Calculations on As2Te (space group P-3m1) with hybrid DFT (HSE06) yield a calculated band gap of 0.00 eV.
Calculations on NbPt5Pd2 (space group I4/mmm) with WC yield a calculated band gap of 0.00 eV.
Calculations on ilmenite-type ZnSiO3 (space group R-3) with DD-RSH-CAM yield a calculated band gap of 7.90 eV.
Calculations on K2PtO2 (space group Immm) with hybrid DFT (HSE06) yield a calculated band gap of 3.55 eV.